DFT results

With GGA-PBEsol, we obtain for MnPtGa in P63/mmc, #194 a magnetic moment of 3.38 μB per formula unit.